At the r2SCAN+rVV10 shifted to the HSE06 gap level, K₂HfBr₆ [No. 225] shows an onset of direct absorption at 10 per μm of 4.57 eV, a direct absorption at 589 nm of 0.00 per μm and an efficiency of an ideal solar cell 0.5 μm thick by direct absorption of 0.0 %.